Be1 Hf1 Rb2 Se4 (No. 70) by r2SCAN+rVV10 shifted to the HSE06 gap => refractive index along the a axis at 589 nm 2.31, n (E ∥ b, λ = 589 nm) 2.15, refractive index along the c axis at 589 nm 2.12
La1 Pu1 S4 Tl2 (No. 10) by r2SCAN+rVV10 shifted to the HSE06 gap => refractive index approximately perpendicular to (001) at a wavelength of 589 nm 2.52, n (E ∥ b, λ = 589 nm) 2.58, real part of the refractive index at 589 nm with the electric field 6° off the a axis 2.58